First-principles data

Crystal, Symmetry, System, Theory, Remark, Result
Fe13Ge3, #221, temp. 600 K, DFT (r2SCAN), "metallic, and in good metals electrons carry most of the heat; by PBEsol, their part is 24 W/(m K) at 300 K; the lattice part leaves out scattering by electrons, so may be too high", phonon thermal conductivity 3.8 W/m·K; κ_lat without phonon-isotope scattering 3.8 W/m·K; lattice thermal conductivity of a polycrystal with 100 nm grains 3.6 W/m·K; lattice thermal diffusivity (D_lat) 1.1 mm²/s; CV 3.37 MJ/(m³ K); heat-capacity-weighted anharmonic linewidth (% of frequency) 3.6
ClO6PtRb, #149, +1% uniaxial strain parallel to [0001], v2-sregTM, -, calculated Eg^dir 2.060 eV